TlSnBr2F (P21/m)
functional: r2SCAN+rVV10
E_hull: 24 meV per atom
cohesive energy: 3.29 eV/atom
volumetric mass density: 6.09 g/cm^3
ΔHf (incl. SOC): -1.313 eV/atom

Zn2OSe (I-42d), (103) surface
functional: r²SCAN
surface energy σ: 0.7 J/m2

Ta₂WO₈ (Cm, #8), (001) in-plane biaxial strain of +2.25%
functional: SevenNet-0 (machine-learned potential)
lowest zone-centre optic mode frequency (negative when imaginary): -207.9 cm-1

Zn₂NiF₆ (C2/m, #12)
functional: r2SCAN+U
calculated derivative of the smallest direct gap with respect to ln V: 0.34 eV
relative change in magnetic moment per unit volumetric strain, (dM/M)/(dV/V): 0.01
B: 83.4 GPa

PtAu₁₅ (P6̄m2, #187)
functional: r²SCAN
bulk elastic modulus: 158 GPa

MgNi₂TeO₆ (P2₁/c, #14)
functional: r2SCAN+U
E_hull: 68 meV per atom
volumetric mass density: 5.81 g/cm^3
ΔHf (incl. SOC): -1.584 eV/atom

Tl₂HfO₃ (Pnma, #62)
functional: HSE06
calculated E_gap: 1.9 eV

PtNi₂In₄ (R3̄m, #166)
functional: PBEsol
electronic density of states near the Fermi level (within about 0.2 eV): 0.554 states/eV per atom

SrSnF₆(001) (Fm3̄m, #225), film 8.7 angstroms in thickness
functional: r2SCAN+D3(BJ)
surface EA: 3.3 eV

UZrRh₆ (P4/mmm, #123)
functional: r²SCAN
4d-projected electron count per Rh site in the occupied bands: 8.1
centroid of the occupied Rh 4d PDOS (EF = 0): -2.89 eV

K2AsBr5 (I4mm)
functional: HSE06
calculated E_gap: 3.3 eV

monoclinic HfO₂, O monovacancy, 4e Wyckoff site, (x, y, z) = (0.43, 0.17, 0.66)
functional: DD-RSH-CAM
remark: further charges may be stable
(2+/+) thermodynamic transition level above the valence band edge: 4.38 eV
(2+/+) thermodynamic transition level below the conduction band edge: 2.48 eV
(+/0) thermodynamic transition level above the valence band edge: 4.87 eV
(+/0) thermodynamic transition level below the conduction band edge: 2.00 eV
(0/-) thermodynamic transition level above the valence band edge: 6.15 eV
(0/-) thermodynamic transition level below the conduction band edge: 0.72 eV